Ba2Zn15Ga2 (R-3m) by r2SCAN -> bare Drude plasma energy 3.53 eV, minimum unscreened plasma energy over polarizations 3.34 eV, lowest plasmon energy 11.64 eV, plasmonic quality factor −ε_1/ε_2 at 633 nm 0.47, solar absorptance at zero transmittance 28 %, visible light transmittance of a 10 nm film 11 %
CuAu5Ga4 (C2/m) by r2SCAN -> bare Drude plasma energy 6.00 eV, minimum unscreened plasma energy over polarizations 5.60 eV, lowest plasmon energy 11.59 eV, plasmonic quality factor −ε_1/ε_2 at 633 nm 0.92, solar absorptance at zero transmittance 24 %, visible light transmittance of a 10 nm film 21 %
Hf2FeGa (P4/mmm) by r2SCAN -> bare Drude plasma energy 2.86 eV, minimum unscreened plasma energy over polarizations 1.86 eV, lowest plasmon energy 17.57 eV, solar absorptance at zero transmittance 46 %, visible light transmittance of a 10 nm film 17 %, spectral width of the hyperbolic regime 0.00 eV
CaPd2Ga5 (Immm) by r2SCAN -> bare Drude plasma energy 5.33 eV, minimum unscreened plasma energy over polarizations 4.71 eV, lowest plasmon energy 13.85 eV, plasmonic quality factor −ε_1/ε_2 at 633 nm 0.54, solar absorptance at zero transmittance 32 %, visible light transmittance of a 10 nm film 20 %
ScMgHfAg (P4mm) by r2SCAN -> bare Drude plasma energy 3.93 eV, minimum unscreened plasma energy over polarizations 2.96 eV, lowest plasmon energy 12.23 eV, plasmonic quality factor −ε_1/ε_2 at 633 nm 0.51, solar absorptance at zero transmittance 38 %, visible light transmittance of a 10 nm film 25 %
TaNb3N (P2/m) by r2SCAN -> bare Drude plasma energy 4.05 eV, minimum unscreened plasma energy over polarizations 3.89 eV, lowest plasmon energy 20.73 eV, plasmonic quality factor −ε_1/ε_2 at 633 nm 0.06, solar absorptance at zero transmittance 40 %, visible light transmittance of a 10 nm film 19 %
ScIn2Sn (P4/mmm) by r2SCAN -> bare Drude plasma energy 6.25 eV, lowest plasmon energy 12.88 eV, plasmonic quality factor −ε_1/ε_2 at 633 nm 0.52, solar absorptance at zero transmittance 28 %, visible light transmittance of a 10 nm film 18 %, spectral width of the hyperbolic regime 0.00 eV
La2Pd3Zn4Al (P-4m2) by r2SCAN -> bare Drude plasma energy 4.30 eV, minimum unscreened plasma energy over polarizations 2.94 eV, lowest plasmon energy 12.35 eV, plasmonic quality factor −ε_1/ε_2 at 633 nm 0.73, solar absorptance at zero transmittance 33 %, visible light transmittance of a 10 nm film 33 %
TiRuPtCu (Pmmm) by r2SCAN -> bare Drude plasma energy 4.12 eV, minimum unscreened plasma energy over polarizations 3.33 eV, lowest plasmon energy 22.40 eV, solar absorptance at zero transmittance 38 %, visible light transmittance of a 10 nm film 8 %, spectral width of the hyperbolic regime 0.00 eV
Ni6Ge2P (P-62m) by r2SCAN -> bare Drude plasma energy 3.92 eV, minimum unscreened plasma energy over polarizations 3.58 eV, lowest plasmon energy 20.51 eV, plasmonic quality factor −ε_1/ε_2 at 633 nm 0.18, solar absorptance at zero transmittance 43 %, visible light transmittance of a 10 nm film 22 %
Ba2Zn4Ga (P2_1/m) by r2SCAN -> bare Drude plasma energy 2.78 eV, minimum unscreened plasma energy over polarizations 2.18 eV, lowest plasmon energy 9.90 eV, plasmonic quality factor −ε_1/ε_2 at 633 nm 0.21, solar absorptance at zero transmittance 42 %, visible light transmittance of a 10 nm film 28 %
Bi5Se8 (F-43m) by r2SCAN+rVV10 -> bare Drude plasma energy 0.93 eV, lowest plasmon energy 7.86 eV, solar absorptance at zero transmittance 66 %, visible light transmittance of a 10 nm film 44 %, ⟨ε_2^inter⟩ (800–2500 nm) 4.7
Sc6Ge2SbSe3 (C2/m) by r2SCAN -> bare Drude plasma energy 3.11 eV, minimum unscreened plasma energy over polarizations 2.94 eV, lowest plasmon energy 17.13 eV, interband absorption edge 0.54 eV, solar absorptance at zero transmittance 58 %, visible light transmittance of a 10 nm film 36 %
MgHf2Ir2 (P4/mbm) by r2SCAN -> bare Drude plasma energy 4.36 eV, minimum unscreened plasma energy over polarizations 3.43 eV, lowest plasmon energy 14.15 eV, solar absorptance at zero transmittance 46 %, visible light transmittance of a 10 nm film 30 %, spectral width of the hyperbolic regime 0.00 eV
La2AgAu4Zn3 (P-4m2) by r2SCAN -> bare Drude plasma energy 4.73 eV, minimum unscreened plasma energy over polarizations 4.00 eV, lowest plasmon energy 10.44 eV, plasmonic quality factor −ε_1/ε_2 at 633 nm 0.91, solar absorptance at zero transmittance 30 %, visible light transmittance of a 10 nm film 40 %
Y3CuIn3Ge2 (P-62m) by r2SCAN -> bare Drude plasma energy 3.39 eV, minimum unscreened plasma energy over polarizations 3.32 eV, lowest plasmon energy 13.68 eV, solar absorptance at zero transmittance 44 %, visible light transmittance of a 10 nm film 20 %, spectral width of the hyperbolic regime 0.00 eV
YZrAs2 (P4/mmm) by r2SCAN -> bare Drude plasma energy 4.81 eV, minimum unscreened plasma energy over polarizations 4.67 eV, lowest plasmon energy 17.35 eV, solar absorptance at zero transmittance 55 %, visible light transmittance of a 10 nm film 43 %, spectral width of the hyperbolic regime 0.00 eV
La2PdPt3Zn4 (P-4m2) by r2SCAN -> bare Drude plasma energy 4.30 eV, minimum unscreened plasma energy over polarizations 3.74 eV, lowest plasmon energy 10.93 eV, plasmonic quality factor −ε_1/ε_2 at 633 nm 0.47, solar absorptance at zero transmittance 38 %, visible light transmittance of a 10 nm film 35 %
Ac4Rh3 (C2/m) by r2SCAN -> bare Drude plasma energy 3.28 eV, minimum unscreened plasma energy over polarizations 2.93 eV, lowest plasmon energy 11.27 eV, solar absorptance at zero transmittance 49 %, visible light transmittance of a 10 nm film 24 %, spectral width of the hyperbolic regime 0.00 eV
Co2Ni3 (I4/mmm) by r2SCAN -> bare Drude plasma energy 7.05 eV, minimum unscreened plasma energy over polarizations 6.57 eV, lowest plasmon energy 11.68 eV, plasmonic quality factor −ε_1/ε_2 at 633 nm 0.40, solar absorptance at zero transmittance 28 %, visible light transmittance of a 10 nm film 18 %
SrPt2ZnGa (I-4m2) by r2SCAN -> bare Drude plasma energy 5.59 eV, minimum unscreened plasma energy over polarizations 5.18 eV, lowest plasmon energy 12.72 eV, plasmonic quality factor −ε_1/ε_2 at 633 nm 0.43, solar absorptance at zero transmittance 37 %, visible light transmittance of a 10 nm film 36 %
CoIr5Ga4 (P4/mmm) by r2SCAN -> bare Drude plasma energy 4.01 eV, minimum unscreened plasma energy over polarizations 3.42 eV, lowest plasmon energy 20.27 eV, solar absorptance at zero transmittance 46 %, visible light transmittance of a 10 nm film 23 %, spectral width of the hyperbolic regime 0.00 eV
Sr3IrGa (Pmmn) by r2SCAN -> bare Drude plasma energy 3.01 eV, minimum unscreened plasma energy over polarizations 1.62 eV, lowest plasmon energy 10.04 eV, plasmonic quality factor −ε_1/ε_2 at 633 nm 0.32, solar absorptance at zero transmittance 48 %, visible light transmittance of a 10 nm film 45 %
MoRh5Ga4 (P4/mmm) by r2SCAN -> bare Drude plasma energy 4.64 eV, minimum unscreened plasma energy over polarizations 4.45 eV, lowest plasmon energy 20.29 eV, solar absorptance at zero transmittance 42 %, visible light transmittance of a 10 nm film 21 %, spectral width of the hyperbolic regime 0.00 eV